DFT results

r2SCAN+rVV10 gives melt-quenched amorphous As15Se85 (remark: a learned potential made the glass) a mean Z*_As of 1.53 e and a mean Z*_Se of -0.26 e.

r2SCAN+rVV10 gives melt-quenched amorphous Hf0.47Si0.31Zr0.22O1.15N0.567 (remark: a learned potential made the glass) a mean Z*_Hf of 4.89 e, a mean Z*_N of -2.88 e, a mean Z*_O of -2.45 e, a mean Z*_Si of 3.51 e and a mean Z*_Zr of 4.90 e.

r2SCAN+rVV10 gives melt-quenched amorphous 66Al2O3-34La2O3 (mol%) (remark: a learned potential made the glass) a mean Z*_Al of 2.72 e, a mean Z*_La of 3.97 e and a mean Z*_O of -2.10 e.

r2SCAN+rVV10 gives melt-quenched amorphous Sb20Si13Te35Se32 (remark: a learned potential made the glass) a mean Z*_Sb of 3.06 e, a mean Z*_Se of -1.72 e, a mean Z*_Si of 2.50 e and a mean Z*_Te of -1.00 e.

r2SCAN+rVV10 predicts that melt-quenched amorphous 66.7Al2O3-33.3SiO2 (mol%) (remark: a learned potential made the glass) has a mean Z*_Al of 2.78 e, a mean Z*_O of -1.78 e and a mean Z*_Si of 3.14 e.

r2SCAN+rVV10 gives melt-quenched amorphous Si36C20N28H16 (ρ = 2.019 g/cm³) (remark: a learned potential made the glass) a mean Z*_C of -1.62 e, a mean Z*_H of 0.03 e, a mean Z*_N of -2.29 e and a mean Z*_Si of 2.69 e.

r2SCAN+rVV10 predicts that melt-quenched amorphous 71.8SnO2-28.2In2O3 (mol%) (remark: a learned potential made the glass) has a mean Z*_In of 3.36 e, a mean Z*_O of -2.11 e and a mean Z*_Sn of 4.07 e.

r2SCAN+rVV10 gives melt-quenched amorphous Ge48Se52 (remark: a learned potential made the glass) a mean Z*_Ge of 2.09 e and a mean Z*_Se of -1.92 e.

r2SCAN+rVV10 predicts that melt-quenched amorphous Ge22In14S58Se6 (remark: a learned potential made the glass) has a mean Z*_Ge of 2.67 e, a mean Z*_In of 2.94 e, a mean Z*_S of -1.61 e and a mean Z*_Se of -1.35 e.

r2SCAN+rVV10 predicts that melt-quenched amorphous 33.3SiO2-33.3SnO2-14.9In2O3-18.4ZnO (mol%) (remark: a learned potential made the glass) has a mean Z*_In of 3.31 e, a mean Z*_O of -1.93 e, a mean Z*_Si of 3.33 e, a mean Z*_Sn of 3.91 e and a mean Z*_Zn of 2.19 e.

r2SCAN+rVV10 gives melt-quenched amorphous Hf0.57Al0.43O0.714N0.714 (remark: a learned potential made the glass) a mean Z*_Al of 2.90 e, a mean Z*_Hf of 4.63 e, a mean Z*_N of -2.98 e and a mean Z*_O of -2.43 e.

r2SCAN+rVV10 predicts that melt-quenched amorphous 86.4SiO2-13.6Na2O (mol%) (remark: a learned potential made the glass; the cells have voids) has a mean Z*_Na of 1.08 e, a mean Z*_O of -1.61 e and a mean Z*_Si of 3.15 e.

r2SCAN+rVV10 predicts that melt-quenched amorphous 80.2In2O3-19.8WO3 (mol%) (remark: a learned potential made the glass) has a mean Z*_In of 3.33 e, a mean Z*_O of -2.18 e and a mean Z*_W of 6.08 e.

r2SCAN+rVV10 predicts that amorphous In2Ga2ZnO7 (remark: a learned potential made the glass) has a mean Z*_Ga of 2.95 e, a mean Z*_In of 3.23 e, a mean Z*_O of -2.07 e and a mean Z*_Zn of 2.13 e.

r2SCAN+rVV10 gives melt-quenched amorphous 61.3SiO2-22.7Al2O3-16MgO (mol%) (remark: a learned potential made the glass) a mean Z*_Al of 2.69 e, a mean Z*_Mg of 2.04 e, a mean Z*_O of -1.69 e and a mean Z*_Si of 3.15 e.

r2SCAN+rVV10 predicts that amorphous In54Sn32Ga14 oxide (remark: a learned potential made the glass) has a mean Z*_Ga of 3.00 e, a mean Z*_In of 3.32 e, a mean Z*_O of -2.12 e and a mean Z*_Sn of 4.03 e.